Computed values

Formula  Space group  Case  Method  Remark  Result
triclinic C24H28Co2  No. 2  -  HSE06  -  calculated minimum direct band gap 2.65 eV
orthorhombic Ba2CuSn3  No. 69  -  r²SCAN  -  Im ε_inter at ħω = 3 eV 12; Im ε_inter at ħω = 5 eV 6.2
tetragonal Li2SrGeS4  No. 121  lithium-on-germanium antisite  r²SCAN with HSE06 band edges  -  (3+/2+) level relative to the valence band maximum 0.40 eV; (3+/2+) level's depth below the conduction band minimum 2.84 eV; (2+/1+) level relative to the valence band maximum 0.55 eV; (2+/1+) level's depth below the conduction band minimum 2.70 eV; (1+/1-) level relative to the valence band maximum 1.13 eV; (1+/1-) level's depth below the conduction band minimum 2.12 eV
Y3Ag8  C2/m  -  r²SCAN  -  mean atoms-in-molecules (AIM) basin volume for Y 15.4 Å^3; mean atoms-in-molecules (AIM) basin volume for Ag 22.3 Å^3
SiTe  Cmc21  -  r²SCAN+rVV10  -  density ρ 4.51 g/cc; formation energy with respect to competing phases 58 meV per atom; E_coh per atom 3.68 eV atom⁻¹
rhombohedral CaCr6S8  No. 148  -  r²SCAN  -  mean atoms-in-molecules (AIM) basin volume for Ca 14.7 Å^3; mean atoms-in-molecules (AIM) basin volume for Cr 10.5 Å^3; mean atoms-in-molecules (AIM) basin volume for S 24.6 Å^3
orthorhombic La2(CN2)NCl  No. 65  -  r²SCAN  without LO-TO splitting  highest phonon wavenumber at q = 0 (without LO–TO splitting) 2091 1/cm
Mg4SiGe3P2As6  P1  +1.5% uniaxial strain along [001]  LDA  -  calculated Eg (direct) 0.970 eV
HfPb2GeO8  Cmmm  -  WC  doubtful: it includes the strain energy of another functional's geometry  formation energy from the elements -1.63 eV atom⁻¹
B3 BeS  -  under biaxial strain of +3% in the (001) plane  r²SCAN  -  lowest ω_opt(Γ) (< 0 if imaginary) 523.8 1/cm
MgPt3  Cmmm  Ag substituting for Pt (next to 4 Mg and 8 Pt), 8.33% Ag  BEEF-vdW  -  near-Fermi-level density of states (DOS, window half-width ≈ 0.4 eV) 0.612 states/eV per atom
half-Heusler MgNiSb  -  -  r²SCAN  -  energy of the highest-frequency phonon mode 33 meV
HfZrO4  No. 115  -  r²SCAN  signs depend on the cell's orientation  piezoelectric stress coefficient e15 -2.05 C/m²; piezoelectric stress coefficient e31 -0.24 C/m²
tetragonal Ra3InS4Cl  No. 140  -  r²SCAN+rVV10  -  electric field gradient Vzz at In -4.22 ×10²¹ V/m²; indium electric field gradient (EFG) asymmetry parameter 0.00; magnitude of e²qQ/h at the In site 78.9 MHz; highest NQR transition frequency for In 13.1 MHz; electric field gradient Vzz at S 7.68 ×10²¹ V/m²; sulfur electric field gradient (EFG) asymmetry parameter 0.21
orthorhombic MgGe2Se3  No. 71  -  HSE06  -  electronic dielectric constant 19.4; refractive index 4.41; optical anisotropy Δn 1.095; reflectance R (hν < Eg) 0.397; αel 26.9 Å³ per formula unit
C14 Laves phase Mg2Cu3Si  -  isolated Ti solute atom  r²SCAN  it replaces Mg  enthalpy of solution at saturation 0.57 eV; misfit volume ΔV -3.1 Å³ per solute atom
rhombohedral AgTaCl6  No. 148  gold on the silver site, 1 of 4 replaced  HSE06  -  calculated largest energy gap near the Fermi level 2.271 eV; calculated E_LUMO − E_HOMO 2.271 eV
orthorhombic Cs2Te2  No. 55  -  r²SCAN+rVV10  -  bulk modulus B 16 GPa
Ba2NiC2  P-3m1  -  r²SCAN  -  unscreened Drude plasma frequency ħω_p 3.22 eV; minimum unscreened plasma energy over polarizations 1.93 eV; energy of the lowest-lying plasmon 7.86 eV; solar absorptance of an opaque sample 63 %; visible light transmittance of a 10 nm film 45 %; spectral width of the hyperbolic regime 0.11 eV
trigonal Sr3HfV2O9  No. 164  -  r²SCAN  -  bulk modulus B 189 GPa
Pt(111) bonded to Pt2Si(100)  -  -  r²SCAN+rVV10  -  work of separation 3.54 J/m^2; Wad (capped at 2γ_metal) 3.54 J/m^2; Young contact angle θY 47 °; metal–substrate distance 2.10 Å
rhombohedral BaSiO3  No. 166  -  r²SCAN shifted to the HSE06 gap  -  E_onset (direct absorption, α = 1/μm) 6.28 eV; calculated absorption onset relative to the band gap 0.95 eV; E_onset (direct absorption, α = 10/μm) 7.69 eV; optical absorption coefficient for vertical transitions at a wavelength of 589 nm 0.00 per μm; ideal solar cell efficiency for a 0.5 μm thick absorber with direct absorption only 0.0 %
rhombohedral Cu2InSbO6  No. 146  -  PBEsol  -  total magnetic moment per atom 0.20 μB/atom
monoclinic Tl2BaCdF6  No. 14  -  r²SCAN  -  average Bader charge of Tl 0.85 e; average Bader charge of Ba 1.71 e; average Bader charge of Cd 1.49 e; average Bader charge of F -0.82 e
tetragonal CoIr2  No. 139  -  r²SCAN  -  Co-3d N(EF) per eV per Co atom 0.97; Ir-5d N(EF) per eV per Ir atom 0.90
monoclinic KLuGeSe3  No. 11  -  r²SCAN+rVV10  -  E above hull 22 meV per atom; E_coh per atom 4.33 eV atom⁻¹; density ρ 5.15 g/cc
trigonal Mg7Ag2  No. 164  -  r²SCAN  -  volume-normalized absorption cross section of a small nanosphere in water (400–700 nm) 6.8 μm²/μm³; volume-normalized absorption cross section of a small nanosphere in water (700–1350 nm) 1.9 μm²/μm³
Mn3Sn  P63/mmc  -  r²SCANh  -  formation energy from the elements -0.05 eV atom⁻¹
triclinic Sr2Zr7O16  No. 2  -  r²SCAN  -  electronic dielectric constant 4.58; lowest optical phonon frequency at Γ 70 1/cm; highest zone-centre vibrational frequency including the LO shift 745 1/cm; mean infrared-active phonon frequency 112 1/cm
monoclinic ErMo2SbO9  No. 15  -  r²SCAN  4f levels left out  pressure derivative of the band gap -36.6 meV/GPa; calculated derivative of the band gap with respect to ln V 1.98 eV; calculated volume deformation potential of the minimum direct band gap 2.07 eV; inverse volume compressibility 54.0 GPa
doubly ordered perovskite NaHoNiWO6  -  T = 600 K  r²SCAN+U  -  lattice thermal conductivity (kL) 2.4 W m-1 K-1; isotopically pure lattice thermal conductivity 2.4 W m-1 K-1; lattice thermal conductivity of a polycrystal with 100 nm grains 1.9 W m-1 K-1; lattice thermal diffusivity 0.70 mm²/s; ρc_v 3.42 MJ/(m³ K); heat-capacity-weighted anharmonic phonon linewidth as a percentage of frequency 5.4
cubic ZrFe4Cu  No. 216  -  r²SCAN  -  first-neighbor distance r(Fe–Fe) 2.42 Å; Zr–Fe nearest-neighbor distance 2.85 Å; Fe–Cu nearest-neighbor distance 2.86 Å